Formula & Functional & Remark & Result & experiment \\
\hline
Nb$_3$B$_4$(001)/Ti(0001) junction, coincidence cell 3 & r2SCAN+rVV10 & - & work of separation W$_{sep}$ 4.66 J m-2; minimum atom–atom distance between film and substrate 2.61 angstrom; contact potential difference Φ(Nb$_3$B$_4$) − Φ(Ti) -0.793 eV & - \\
BaZrO$_3$(100)/InGaO$_3$(11-20) junction & r2SCAN+rVV10 & - & work of separation W$_{sep}$ 1.90 J m-2; minimum atom–atom distance between film and substrate 2.08 angstrom; interface dipole -2.97 eV & - \\
Ta$_3$AlC$_2$(0001)/cubic ZrO$_2$(111) junction & r2SCAN+rVV10 & this method failed a lab check: work of separation & work of separation W$_{sep}$ 2.03 J m-2 & - \\
cubic La(111)/TaSi$_2$(0001) junction & r2SCAN+rVV10 & - & work of separation W$_{sep}$ 3.09 J m-2; minimum atom–atom distance between film and substrate 2.74 angstrom; contact potential difference Φ(La) − Φ(TaSi$_2$) -0.90 eV & - \\
Pm-3m CoAl(100) on Fm-3m TiN(100) & r2SCAN+rVV10 & - & work of separation W$_{sep}$ 3.42 J m-2; minimum atom–atom distance between film and substrate 1.91 angstrom; contact potential difference Φ(CoAl) − Φ(TiN) 1.49 eV & - \\
hexagonal MoS$_2$(0001)/Ge(111) junction & r2SCAN+rVV10 & - & work of separation W$_{sep}$ 0.445 J m-2; minimum atom–atom distance between film and substrate 2.81 angstrom; interface dipole 0.191 eV & - \\
bilayer Li2WSe4 & r2SCAN+rVV10 & this method failed a lab check: work of separation & ideal work of separation 0.208 J m-2 & - \\
CsCl(110)/MgTiO$_3$(10-14) junction & r2SCAN+rVV10 & - & work of separation W$_{sep}$ 0.49 J m-2; minimum atom–atom distance between film and substrate 2.53 angstrom; interface dipole -1.70 eV & - \\
Pt$_3$Sn(111) on wurtzite-structured GaN(11−20) & r2SCAN+rVV10 & this method failed its lab check & work of separation W$_{sep}$ 2.23 J m-2; adhesion energy W$_{ad}$ (capped at twice the metal's surface energy) 2.23 J m-2; wetting angle 72 deg & - \\
NiSi(011)/CoSi$_2$(111) junction & r2SCAN+rVV10 & - & work of separation W$_{sep}$ 2.94 J m-2; minimum atom–atom distance between film and substrate 2.23 angstrom; contact potential difference Φ(NiSi) − Φ(CoSi$_2$) -0.44 eV & - \\
KCuO$_2$(110)/Ge(110) junction & r2SCAN+rVV10 & - & work of separation W$_{sep}$ 1.09 J m-2; minimum atom–atom distance between film and substrate 1.86 angstrom; interface dipole -1.83 eV & - \\
cubic GaN(110)/Si(110) junction & r2SCAN+rVV10 & - & work of separation W$_{sep}$ 2.80 J m-2; minimum atom–atom distance between film and substrate 1.78 angstrom; interface dipole -0.759 eV & - \\
Ga(010) on Al2O3(11−20) (corundum structure) & r2SCAN+rVV10 & this method failed a lab check: a work of adhesion's change between two substrates & work of separation W$_{sep}$ 0.96 J m-2; adhesion energy W$_{ad}$ (capped at twice the metal's surface energy) 0.96 J m-2; wetting angle 106 deg & Ga on Al2O3: work of adhesion = 0.345 J/m² (liquid metal, sessile drop) \\
Pd(100)/CrSb(10-10) junction & r2SCAN+rVV10 & - & work of separation W$_{sep}$ 3.11 J m-2; minimum atom–atom distance between film and substrate 2.51 angstrom; contact potential difference Φ(Pd) − Φ(CrSb) 0.15 eV & - \\
Cs$_2$ZrCl$_6$(111)/cubic ZrO$_2$(111) junction & r2SCAN+rVV10 & - & work of separation W$_{sep}$ 0.365 J m-2; minimum atom–atom distance between film and substrate 3.27 angstrom; interface dipole -0.736 eV & - \\
Pd$_4$S(001)/TiSi(110) junction & r2SCAN+rVV10 & - & work of separation W$_{sep}$ 4.22 J m-2; minimum atom–atom distance between film and substrate 2.28 angstrom; contact potential difference Φ(Pd$_4$S) − Φ(TiSi) 0.292 eV & - \\